The (112) surface of Bi8In3RuTa3WO28 [P1] was studied in r²SCAN (remark: may be polar), where its surface energy σ equals 0.86 J/m².

Within r2SCAN+U, TlCuO [C2/c] (temperature: 300) is found to have a κph ∥ c (300 K, BTE, r2SCAN with Hubbard U) of 0.33 W/(m·K).

Within r2SCAN with HSE06 band edges, Zr_Ti in Pb₅ZrTi₄O₁₅ [Cmm2] (crystallographic site 4e at (0, 0.3, 0.45), synthesis conditions most favoring the defect) (remark: further charges may be stable) is found to have an E_f(q = +2, EF = E_VBM) of 0.14 eV and an E_f(q = 0, EF = E_VBM) of 0.16 eV.

Within r²SCAN, In₃O₂F₅ [Pnma] is found to have a band-gap shift per unit pressure of 42.0 meV/GPa, a theoretical band gap volume deformation potential of -5.09 eV, a theoretical slope of the minimum direct gap vs. ln(V/V0) of -5.18 eV and a bulk modulus of 121 GPa.

Within r²SCAN, the (01-12) surface of ZrTi2C2 [R-3m] (ending in Ti over C) is found to have a mean in-plane tensile surface stress of 1.9 N/m.

Li₂MnF₆ [P3̄m1] was studied in r2SCAN+U, where its linear strain along a (%) per 1% increase in volume equals 0.31 and its Δc/c (%) per 1% ΔV/V equals 0.37.

bilayer Pb2Bi2Se5 was studied in r2SCAN+rVV10, where its normal interface stiffness (Knn) equals 32.0 GPa/nm, its interfacial shear stiffness equals 17.2 GPa/nm and its interlayer gap between outermost atomic planes equals 2.751 Å.

Within r²SCAN, MgCePt₂P₂ [P3̄m1] is found to have a formation enthalpy of -1.11 eV/atom.